Crystal	Symmetry	Method	Result
Ga3AlSb2As2	Fmm2	HSE06	volume of the unit cell (32 atoms) 829.2 Å³
hcp platinum	-	PBE+rVV10L	volume of the conventional unit cell 31.14 Å³; number of atoms in the cell 2
LiTaRuPb	F-43m	SCAN	unit cell volume (16 atoms) 253.7 Å³
SbFe₇O₁₂	Cm	PBE+U	unit-cell volume (40 atoms) 437.2 Å³
K₃RuO₃	Cmcm	r2SCAN	cell volume (28 atoms) 552.7 Å³; volume per atom 19.74 Å³
NiMo₂	Fm-3m	PBEsol	volume of the unit cell (12 atoms) 183.9 Å³
In₂GaP₂As	I-4m2	LDA	cell volume (Z = 2) 287.0 Å³; volume per atom 23.92 Å³
Ir₂HfIn	I4/mmm	r2SCAN	conventional cell volume (8 atoms) 134.8 Å³
CaIn2Se2	R-3m	r2SCAN+rVV10	unit cell volume (hexagonal axes) 409.1 Å³; number of atoms in the cell 15
KInMoWO₈	P3m1	PBEsol	cell volume V 214.5 Å³; number of formula units Z 1
SnRu₂Se₄	Pc	r2SCAN+rVV10	unit cell volume (Z = 10) 1352 Å³
Mg₂WMo	P4mm	BEEF-vdW	unit cell volume 74.13 Å³; number of formula units Z 1; volume per atom 18.53 Å³
InHf₂Ti	P4/mmm	PBEsol	unit-cell volume 80.76 Å³; number of atoms in the cell 4; volume per atom 20.19 Å³
Ag₇Al	Fmmm	GFN1-xTB (tight binding)	conventional cell volume (Z = 4) 592.4 Å³; volume per atom 18.51 Å³
K₂AgAlCl₆	Fm-3m	LDA	conventional cell volume 926.7 Å³; number of atoms in the cell 40
KRbCdFCl₃	Imm2	r2SCAN	unit cell volume 374.7 Å³; number of atoms in the cell 14; volume per atom 26.77 Å³
Ca₂Ni₄AgBi₃	P-4m2	PET-OMat-S (machine-learned potential)	unit cell volume (Z = 1) 210.8 Å³; volume per atom 21.08 Å³
LaRh₂Si₂C	I4/mmm	MS0	conventional cell volume 193.5 Å³; number of atoms in the cell 12; volume per atom 16.12 Å³
Zr₄Co₇Ge₆	Im-3m	PBEsol	volume of the unit cell 472.4 Å³; number of formula units Z 2
GaB₃N₃As	Pmm2	PBE+D3(BJ)	unit cell volume (8 atoms) 110.2 Å³
CoBiS	Pmn2₁	SevenNet-l3i5 (machine-learned potential)	unit cell volume (6 atoms) 111.6 Å³; volume per atom 18.60 Å³
Fr₂PbCl₄	I4/mmm	r2SCAN	cell volume 569.1 Å³; number of formula units Z 2; volume per atom 40.65 Å³
TiW₃	C2/m	PBEsol	cell volume 124.4 Å³; number of formula units Z 2
NbIrSi₂	Pmc2₁	PET-OMat-S (machine-learned potential)	volume of the unit cell 118.4 Å³; number of atoms in the cell 8